Formula & Space group & Functional & Remark & Bulk modulus [GPa] \\
\hline
Zr2AsTe & P6_3/mmc, no. 194 & r²SCAN & - & 101 \\
Ir2ZrSn & P6_3/mmc, no. 194 & r²SCAN & - & 202 \\
PtCoGe & P3m1, no. 156 & r²SCAN & doubtful: it relaxed to a cell whose proportions differ from the given one's by over 8% & 151 \\
AuPb3 & I-42m, no. 121 & PBEsol & - & 59 \\
SrLa2O4 & Pnma, no. 62 & r²SCAN & - & 86 \\
SmRu4Sn6 & I-42m, no. 121 & r²SCAN & - & 130 \\
Sr3MgAs6O18I2 & P3, no. 143 & r²SCAN+rVV10 & - & 59 \\
Mn2FeOsSi8 & I4/mmm, no. 139 & PET-OMat-S (machine-learned potential) & - & 165 \\
Ca2TiN2 & P-3m1 & r²SCAN+rVV10 & - & 87 \\
SrCu2PbSb2 & P-3m1, no. 164 & HSE06 & - & 53 \\
CaGa2SiP2N2 & Fmm2, no. 42 & SevenNet-0 (machine-learned potential) & - & 77 \\
Ga3BP4 & P-4m2, no. 115 & GFN1-xTB (tight binding) & - & 84 \\